Simulation summary

Task: estimate the r2SCAN+rVV10 result for SnCdCu2Te3Se (space group Cm, No. 8).
Answer: Cu–Se nearest-neighbor distance 2.42 Å, Cu–Te nearest-neighbor distance 2.56 Å, Sn–Se nearest-neighbor distance 2.61 Å and Cd–Se nearest-neighbor distance 2.67 Å